Computed values

Crystal	Symmetry	Theory	Result
O3 Sc2	R-3, no. 148	r2SCAN-L	cell volume (hexagonal axes) 370.2 Å³; number of formula units Z 6
6H-SiC	P6₃mc, no. 186	r2SCAN0	cell volume (Z = 6) 122.1 Å³
Cu4 K1 S3	P4/mmm, no. 123	r2SCAN	cell volume (8 atoms) 138.3 Å³
Cl6 Cs1 Hg1 Tl1	P312, no. 149	HSE06	cell volume 321.2 Å³; number of formula units Z 1; volume per atom 35.69 Å³
Ag1 Se1 Te1 Y1	Cmm2, no. 35	PBEsol	cell volume (16 atoms) 410.8 Å³
Pb3Si5	C222	LDA	cell volume 329.5 Å³; number of formula units Z 2; volume per atom 20.60 Å³
Be3 C1 Ni6	Cmmm, no. 65	r2SCAN	cell volume (40 atoms) 366.4 Å³
Mg1 Ni1 O2	P-3m1, no. 164	rigid-ion Morse (force field)	cell volume (12 atoms) 112.3 Å³
NbVRh2In	I4mm	HSE06	cell volume (10 atoms) 156.9 Å³
Hf1 Si2 Ti1	Pmmm, no. 47	LDA	cell volume 60.91 Å³; number of formula units Z 1; volume per atom 15.23 Å³
NaSnSb	P4/nmm	PBE	cell volume 206.2 Å³; number of atoms in the cell 6
Ba2Si3O8	P21	PET-OMAD-S (machine-learned potential)	cell volume 811.9 Å³; number of formula units Z 4
rutile TiO2	P42/mnm	PBEsol	cell volume 62.31 Å³; number of atoms in the cell 6
C4 Ca1 N4 Se4 Zn1	I-4, no. 82	r2SCAN	cell volume 635.6 Å³; number of atoms in the cell 28
Bi1 O3 Sc1	R-3, no. 148	r2SCAN	cell volume (hexagonal axes, 30 atoms) 413.1 Å³
Nb3 O8 Tl1	Cmcm, no. 63	r2SCAN	cell volume (48 atoms) 746.4 Å³